First-principles data

BaSrCaFeO6 (P4/nmm) / PBEsol+DMFT / largest lasting moment of a d shell in the paramagnet 2.669 μB / largest instantaneous moment of a d shell 2.968 μB